Formula; Symmetry; Functional; Remark; Result
monoclinic SrMn4O8; P2_1/c; DFT-r2SCAN; -; "unit-cell volume (Z = 4) 602.2 Å³; volume per atom 11.58 Å³"
Ba; I4/mmm; PBEsol+D3(BJ); -; "unit cell volume (2 atoms) 105.7 Å³; volume per atom 52.84 Å³"
MnCrTi2O6; R3; PET-OMat-S (machine-learned potential); not the ground state; "unit cell volume (hexagonal axes) 334.2 Å³; number of atoms in the cell 30; volume per atom 11.14 Å³"
1T-tantalum(IV) selenide; -; HSE06+D3(BJ); -; "volume of the conventional unit cell (3 atoms) 60.58 Å³; volume per atom 20.19 Å³"
MnCr2TiSe6; R3; DFT-r2SCAN; -; "unit cell volume (hexagonal axes) 626.4 Å³; number of atoms in the cell 30"
rhombohedral LuHCl; R-3m; rVV10; -; "unit cell volume (hexagonal axes) 309.8 Å³; number of atoms in the cell 18; volume per atom 17.21 Å³"
Ga2O3; Pbcn; DFT-PBEsol; -; "unit-cell volume 188.9 Å³; number of formula units Z 4"
triclinic Bi2Ti5O13; P-1; r²SCAN+rVV10; -; conventional cell volume (Z = 2) 480.8 Å³